How well do first-principles methods describe rock-salt VN (Fm-3m)?

### Formation energy
| source | value | notes |
|---|---|---|
| GGA-PBEsol | -1.201 eV/atom | calculated |
| revPBE | -0.816 eV/atom | calculated |
| PET-MAD-S 1.6 (machine-learned potential) | -1.177 eV/atom | calculated |
| TPSS | -1.034 eV/atom | calculated |
| MS2 | -1.037 eV/atom | calculated |
| r²SCAN+D3 | -1.272 eV/atom | calculated |
| PBE+D3 | -1.081 eV/atom | calculated |
| r²SCAN | -1.223 eV/atom | calculated |
| HSE | -1.324 eV/atom | calculated |
| DFT-LDA | -1.421 eV/atom | calculated |
| optB86b-vdW | -1.193 eV/atom | calculated |
| revPBE+D3 | -1.052 eV/atom | calculated |
| GGA-PBE | -0.995 eV/atom | calculated |
| RPA@r²SCAN | -1.048 eV/atom | calculated |
| lab | -220 kJ/mol, or -1.14 eV/atom | formation enthalpy |
| lab | -52 kcal/mol, or -1.13 eV/atom | formation enthalpy, 298 K |
| lab | -217.2 kJ/mol, or -1.126 eV/atom | formation enthalpy, 298 K |